{"compound": "Ir2Ta2La", "space_group": "I4/mmm, #139", "method": "r²SCAN", "DOS at E_F [per eV per atom]": 0.64}
{"compound": "barium triselenide", "space_group": "P-421m, #113", "method": "r2SCAN+rVV10", "Pugh ratio (K/G)": 1.57, "P-wave velocity V_P [km/s]": 3.50, "shear wave velocity [km/s]": 2.05, "Debye velocity [km/s]": 2.28, "θ_D [K]": 223, "minimum lattice contribution to the thermal conductivity [W/mK]": 0.46}
{"compound": "pabstite (SnBaSi3O9)", "system": "electrons", "method": "HSE06 + SOC", "S (900 K, doping 1e+18 cm⁻³) [μV/K]": -550, "S (900 K, doping 1e+19 cm⁻³) [μV/K]": -353, "S (900 K, doping 1e+20 cm⁻³) [μV/K]": -170}
{"compound": "NiTi4InSe8", "space_group": "F-43m, #216", "system": "cell parameters taken from InCr4NiSe8", "method": "PBEsol+DMFT", "highest long-lived on-site d-electron moment in the paramagnetic (PM) phase [μB]": 0.361, "instantaneous d-shell moment (maximum over sites) [μB]": 1.573, "mass enhancement m*/m": 1.409}
{"compound": "La4As2O3S6", "space_group": "Iba2", "system": "(110) surface, ending in S over As and S", "method": "r²SCAN", "unoccupied surface-state position below the conduction band edge [eV]": 0.50, "half the trace of the surface stress tensor (tensile positive) [N/m]": 0.3}
{"compound": "MnRh3Ge2", "space_group": "P63/mmc", "method": "r²SCAN", "ε_2^inter(0.5 eV)": 55, "ε_2^inter(0.75 eV)": 36, "ε_2^inter(1 eV)": 35, "ε_2^inter(1.25 eV)": 24, "ε_2^inter(1.5 eV)": 23, "ε_2^inter(2 eV)": 19}
{"compound": "CoFeZrSc", "space_group": "P4mm, #99", "method": "r²SCAN", "ΔE_f [eV per atom]": -0.15}
{"compound": "half-Heusler HfIrBi", "space_group": "F-43m", "method": "r2SCAN+rVV10", "shear modulus [GPa]": 64, "E-modulus [GPa]": 169}
{"compound": "ZnMnO5As", "space_group": "Pnma, #62", "method": "r2SCAN+U", "distance between the nearest arsenic and oxygen atoms [Å]": 1.67, "distance between the nearest zinc and oxygen atoms [Å]": 1.87, "distance between the nearest manganese and oxygen atoms [Å]": 1.89}
{"compound": "Ni4Co2FeMn", "space_group": "Pmm2, #25", "system": "under biaxial strain of -3% in the (001) plane", "method": "r²SCAN", "D(E) averaged from about 0.2 eV below to about 0.2 eV above E_F [states/eV per atom]": 0.561, "spin polarization around the Fermi energy [%]": -47.91, "highest spin moment of any atom [μB]": 3.570, "strain energy [meV/atom]": 11.29, "average in-plane stress (σ_xx + σ_yy)/2 (tensile > 0) [GPa]": -7.404}
{"compound": "Ga2Mg9Ba", "space_group": "I41/amd, #141", "method": "r²SCAN", "average Bader volume of Ba [Å3]": 31.7, "average Bader volume of Mg [Å3]": 15.4, "average Bader volume of Ga [Å3]": 56.0}
{"compound": "GaCl2I", "space_group": "P-1", "method": "MACE-MPA-0+D3(BJ) (machine-learned potential)", "V/N [A^3/atom]": 32.8}